{"compound": "BaSrTe2", "space_group": "P4/mmm, No. 123", "method": "MS0", "conventional cell volume [Å³]": 165.5, "number of formula units Z": 1}
{"compound": "In2AlSb2As", "space_group": "Imm2, No. 44", "method": "DFT-PBEsol", "conventional cell volume (Z = 2) [Å³]": 363.6}